Calculated properties

## Sr2MnNbO6 (space group C2/c)
r2SCAN+U results
formation energy from the elements: -3.02 eV per atom

## h-BN (space group P63/mmc), Mg on B's site next to a vacancy of B
HSE06 results
remark: Mg_B–v_B(+1) can rearrange into a lower defect; Mg_B–v_B can rearrange into a lower defect; shallow levels aren't counted
maximum stable defect charge q: 1 e